With r2SCAN meta-GGA, we obtain for purple gold (AuAl2) a unit cell volume (Z = 4) of 218.4 Å³ and a volume per atom of 18.20 Å³.